DFT results

We ran HSE06 hybrid DFT on AcRh(AsO4)2 [C2/m] and found that its computed E_gap is 3.36 eV.